First-principles data

| Crystal | Space group | Functional | Result |
|---|---|---|---|
| CaCu₃Cr₂Sb₂O₁₂ | Pn3̄, cubic | r2SCAN+U | highest-frequency Sb NQR line 6.19 MHz; electric field gradient Vzz at O -8.43 ×10²¹ V/m²; η of the EFG at O 0.89; magnitude of the O quadrupole coupling constant 5.22 MHz; highest-frequency O NQR line 1.41 MHz |
| Cs₂TlGaCl₆ | Fm3̄m, cubic | r2SCAN+rVV10 | highest-frequency Cl NQR line 13.4 MHz |
| CaRh₄As₁₂ | Im3̄, cubic | r2SCAN | highest-frequency As NQR line 45.0 MHz |
| SrPt3Rh4O12 | Im-3 | r2SCAN | highest-frequency O NQR line 1.89 MHz |